DFT results

Crystal & Symmetry & Theory & Result \\
\hline
Co4 Nb3 Ta1 & I4mm & PBEsol & unit-cell volume 221.8 Å³; number of formula units Z 2; volume per atom 13.86 Å³ \\
Ir1 Ni2 Rh1 & I$\bar{4}$m2 & r²SCAN & unit cell volume (8 atoms) 98.16 Å³; volume per atom 12.27 Å³ \\
coloradoite (HgTe) & - & MS2 & unit-cell volume 274.8 Å³; number of atoms in the cell 8 \\
Cd3 Pb2 Se6 Sn1 & P3m1 & PBEsol & volume of the unit cell 298.9 Å³; number of atoms in the cell 12 \\
Re47Sn & P-62m & r²SCAN & unit cell volume 710.4 Å³; number of atoms in the cell 48 \\
Ba2Ru2AuB2 & I4/mmm & PBEsol & conventional cell volume 293.3 Å³; number of atoms in the cell 14 \\
Al1 Ba2 P1 Si1 & P2$_{1}$/m & r2SCAN+D3(BJ) & unit-cell volume (Z = 2) 320.5 Å³ \\
Nb1 Rh2 Zn1 & Fm$\bar{3}$m & rev-vdW-DF2 & volume of the conventional unit cell 234.9 Å³; number of formula units Z 4 \\
Au1 O6 P1 Zr2 & P4/mmm & PBEsol & conventional cell volume 130.0 Å³; number of formula units Z 1 \\
Cu2 Se4 Si1 Zn1 & Pmn2$_{1}$ & r²SCAN & unit cell volume (16 atoms) 338.2 Å³ \\
Ag4 Sr1 Zn1 & P$\bar{6}$m2 & optB88-vdW & volume of the conventional unit cell (6 atoms) 131.0 Å³ \\
Co1 Gd1 Si3 & Pm$\bar{3}$m & r²SCAN & volume of the unit cell (5 atoms) 86.95 Å³; volume per atom 17.39 Å³ \\
Ga1 Ge1 Ni6 & Fm$\bar{3}$m & r²SCAN & conventional cell volume 353.6 Å³; number of atoms in the cell 32 \\
K1 O12 Sb3 Zn4 & R3 & r²SCAN & unit cell volume (hexagonal axes, 60 atoms) 754.2 Å³ \\
Co2 Ni3 Rh1 Zn6 & Immm & MACE-MPA-0 (machine-learned potential) & volume of the conventional unit cell (24 atoms) 298.9 Å³; volume per atom 12.46 Å³ \\
antiperovskite Ca$_{3}$PbO & - & optB88-vdW & volume of the conventional unit cell (Z = 1) 112.7 Å³ \\
YZn3Al & I4mm & r²SCAN & unit cell volume (Z = 2) 180.6 Å³ \\
K1 Sb1 Zn1 & P6$_{3}$/mmc & PET-OMAD-S (machine-learned potential) & volume of the unit cell 182.6 Å³; number of atoms in the cell 6 \\
Pt1 Sn1 Sr1 & Pnma & r²SCAN & cell volume V 292.7 Å³; number of formula units Z 4 \\
C3 Nb1 Ti2 & P$\bar{3}$m1 & PET-OMAD-S (machine-learned potential) & volume of the unit cell (6 atoms) 61.53 Å³; volume per atom 10.26 Å³ \\
In2 N4 Sn1 Zn1 & I$\bar{4}$2m & r2SCAN+rVV10 & unit cell volume 230.6 Å³; number of atoms in the cell 16 \\
Mg1 Ni1 O6 Ti2 & R3 & SevenNet-l3i5+D3(BJ) (machine-learned potential) & unit cell volume (hexagonal axes, Z = 3) 307.4 Å³ \\
Bi1 Cl3 & Pm$\bar{3}$m & PET-MAD-S 1.6 (machine-learned potential) & volume of the unit cell 157.5 Å³; number of formula units Z 1 \\
In2 Lu2 N7 Sc3 & R3m & PBEsol & cell volume V (hexagonal axes) 508.0 Å³; number of formula units Z 3; volume per atom 12.09 Å³ \\
Fe3 Rh1 Ta4 & P4/mmm & r²SCAN & cell volume V 118.9 Å³; number of formula units Z 1 \\
SrCa3MgIn3 & R3m & r²SCAN & cell volume (hexagonal axes, Z = 3) 720.7 Å³ \\
Au1 Cu1 K2 Te2 & C2/m & r²SCAN & conventional cell volume (12 atoms) 430.6 Å³ \\
alpha-Zn$_{2}$P$_{2}$O$_{7}$ & C2/c & r²SCAN & conventional cell volume (Z = 12) 1461 Å³ \\
Si1 Sn1 & P3m1 & GFN1-xTB (tight binding) & cell volume 161.9 Å³; number of formula units Z 3; volume per atom 26.98 Å³ \\
Co5 Nb3 Ti2 & P4/mmm & PBEsol & unit cell volume 131.6 Å³; number of formula units Z 1 \\
Al2 As1 Bi3 In2 & P3m1 & PET-MAD-S 1.6+D3(BJ) (machine-learned potential) & unit cell volume 257.5 Å³; number of formula units Z 1; volume per atom 32.18 Å³ \\
Nb1 Pt1 Si1 & Imma & r²SCAN & unit cell volume 179.6 Å³; number of atoms in the cell 12; volume per atom 14.97 Å³ \\